Zn2InSb2 (space group I4/mmm), -2.4% biaxial strain in the (110) plane / r2SCAN / lattice constant a 4.064 Å / lattice constant c 15.14 Å / density 6.504 g/cm³ / mean distance to the nearest neighbour 2.862 Å / shortest distance from Sb to its first shell of neighbours 2.723 Å / longest distance from Sb to its first shell of neighbours 2.723 Å
rhombohedral ordered Mg$_{0.5}$Zn$_{0.5}$Se$_{0.5}$S$_{0.5}$ (space group R3m), Se$_\text{S}$ defect, Δμ at the growth limit of lowest defect ΔH$_{f}$ / r²SCAN with HSE06 band edges / formation energy with Fermi level in mid gap -0.07 eV